First-principles data

Calculations on Ni$_{2}$In$_{3}$ (0001)/indium arsenide (111)A with r2SCAN+rVV10 (remark: this method failed a lab check: work of separation) yield a work of interfacial separation of 1.56 J/m2. With r2SCAN+rVV10, we obtain for Ag$_{3}$Sn (001)/zinc chloride (110) (remark: this method failed a lab check: work of separation) a work of interfacial separation of 0.583 J/m2. With r2SCAN+rVV10, we obtain for chromium (110) deposited on TiAl-terminated antiperovskite-type Ti$_{3}$AlC (001) a work of separation (WoS) of 3.33 J/m2, a work of adhesion (limited to the metal's work of cohesion) of 3.33 J/m2, an equilibrium contact angle of 86 ° and an equilibrium interface separation d$_{eq}$ of 2.26 Å. With r2SCAN+rVV10, we obtain for lanthanum ferrite (100)/lithium sulfide (110) a work of interfacial separation of 1.41 J/m2, a shortest interfacial contact distance of 1.92 Å and an interfacial dipole energy of -0.588 eV.